Calculated properties

Within r2SCAN, Lu₂RhIn₈ (P4/mmm) is found to have a unit cell volume of 251.1 Å³ and a number of atoms in the cell of 11.
Within r2SCAN, KNaMg₂F₆ (R3) is found to have a unit cell volume (hexagonal axes) of 363.3 Å³ and a number of formula units Z of 3.
VPdSi (Pnma) was studied in MACE-MPA-0 (machine-learned potential), where its unit cell volume (Z = 4) equals 165.4 Å³.
ScAlSb₂ (R3m) was studied in PBE, where its unit cell volume (hexagonal axes) equals 398.2 Å³, its number of formula units Z equals 3 and its volume per atom equals 33.18 Å³.
Within PET-MAD-S 1.6 (machine-learned potential), ordered Cd₀.₂₅Hg₀.₇₅S₀.₇₅Se₀.₂₅ (Amm2) is found to have a unit cell volume (16 atoms) of 429.1 Å³.
GaAlAs₂ (P3m1) was studied in PET-OMat-S (machine-learned potential), where its unit cell volume equals 189.4 Å³, its number of formula units Z equals 2 and its volume per atom equals 23.67 Å³.
CoPt₄Ga₂ (Ibam) was studied in r2SCAN, where its unit cell volume (28 atoms) equals 413.6 Å³.
cubic NbC was studied in PET-OMAD-S (machine-learned potential), where its unit cell volume (Z = 4) equals 88.24 Å³ and its volume per atom equals 11.03 Å³.
Within optPBE-vdW, Ga2AlP2As (P-3m1) is found to have a unit cell volume (Z = 1) of 108.6 Å³ and a volume per atom of 18.09 Å³.
Within PET-OMat-S (machine-learned potential), Ta₂HfN₃ (P-6m2) is found to have a unit cell volume of 135.6 Å³ and a number of formula units Z of 2.
Within MACE-MPA-0 (machine-learned potential), CsNbCl3 (P63/mmc) (remark: doubtful: it relaxed to a cell whose proportions differ from the given one's by over 8%) is found to have a unit cell volume (Z = 2) of 287.4 Å³ and a volume per atom of 28.74 Å³.
MoNi2Zn (P4/mmm) was studied in PET-OMat-S (machine-learned potential), where its unit cell volume (Z = 1) equals 50.33 Å³.
Within rVV10, zinc blende HgSe is found to have a unit cell volume (8 atoms) of 249.0 Å³.
AuPd₃ (Cmmm) was studied in PBEsol, where its unit cell volume equals 121.2 Å³ and its number of formula units Z equals 2.
Ni8Al2P (Immm) was studied in r2SCAN, where its unit cell volume (Z = 2) equals 246.3 Å³.
ZrTaFeAl₃ (R3m) was studied in LDA, where its unit cell volume (hexagonal axes, Z = 3) equals 269.7 Å³ and its volume per atom equals 14.98 Å³.
Within r2SCAN, C15 ZrV₂ is found to have a unit cell volume (24 atoms) of 394.8 Å³ and a volume per atom of 16.45 Å³.
ZrTiO4 (Cm) was studied in PBEsol, where its unit cell volume equals 316.6 Å³ and its number of atoms in the cell equals 24.
Within PET-OMat-S (machine-learned potential), InB₃N₄ (Pm) is found to have a unit cell volume of 70.93 Å³ and a number of formula units Z of 1.
Within vdW-DF-cx, Ba₃P₃O₁₀Cl (Pca2₁) is found to have a unit cell volume of 1117 Å³, a number of formula units Z of 4 and a volume per atom of 16.42 Å³.
Ta2NbTi3C3 (P3m1) was studied in LDA, where its unit cell volume equals 115.7 Å³ and its number of atoms in the cell equals 9.
Within MACE-MPA-0 (machine-learned potential), InGa₃Al₂As₆ (Cm) is found to have a unit cell volume of 588.7 Å³ and a number of formula units Z of 2.
Within LDA, SiGe (P4122) is found to have a unit cell volume of 164.8 Å³, a number of atoms in the cell of 8 and a volume per atom of 20.60 Å³.
Within PET-OMAD-S (machine-learned potential), PbSnSSe (R3m) is found to have a unit cell volume (hexagonal axes) of 311.8 Å³, a number of atoms in the cell of 12 and a volume per atom of 25.98 Å³.